At the r2SCAN+rVV10 level, Na$_{2}$Al$_{2}$Te$_{3}$S (C2) shows a net moment per formula unit of 0.00 μB.
According to r2SCANh, HgCdO$_{2}$ (R$\bar{3}$m) has a net moment of 0.00 μB/formula unit.
According to r²SCAN, LiCo3Ge2 (P6/mmm) has a total magnetic moment of 0.00 μB per formula unit.
At the r²SCAN level, Ca4LaSbTe4 (Cmcm) shows a net moment m per formula unit of 0.00 μ_B.
According to r²SCAN, KCr$_{2}$SbO$_{6}$ (P6$_{3}$/mcm) has a magnetic moment of 0.00 μB/formula unit.
According to AM05, NbFeSb (niobium iron antimonide) (F$\bar{4}$3m) has a magnetic moment of 0.00 μB per formula unit.
At the r2SCANh level, Ag$_{24}$TaO$_{4}$(PO$_{4}$)$_{7}$ (I23) shows a magnetic moment of 0.00 μB per formula unit.
At the r²SCAN level, Al$_{2}$RuO$_{6}$ (P321) shows a net moment of 2.00 μB/formula unit.